First-principles data

Within PET-MAD-S 1.6 (machine-learned potential), SnCaAg2S4 (I-42m) is found to have a cell volume V (Z = 2) of 406.9 Å³.
TiZrO4 (Pmmm) was studied in SevenNet-l3i5 (machine-learned potential), where its cell volume V equals 145.1 Å³ and its number of atoms in the cell equals 12.
Within DFT-r2SCAN, K2P3 (Fmmm) is found to have a cell volume V (Z = 8) of 1151 Å³.
SnGeSeTe (Pm) was studied in r2SCAN+rVV10, where its cell volume V equals 224.2 Å³ and its number of formula units Z equals 2.
SnGeCO (P3m1) was studied in r2SCAN+rVV10, where its cell volume V equals 60.97 Å³ and its number of atoms in the cell equals 4.
Within PET-OMAD-S (machine-learned potential), rock-salt HfN (Fm-3m) is found to have a cell volume V of 90.94 Å³ and a number of atoms in the cell of 8.
Within DFT-r2SCAN, HBO2 (Pca2_1) is found to have a cell volume V (16 atoms) of 110.7 Å³.
Within DFT-PBEsol, NiHf4P (P4/mcc) is found to have a cell volume V (Z = 2) of 209.3 Å³ and a volume per atom of 17.44 Å³.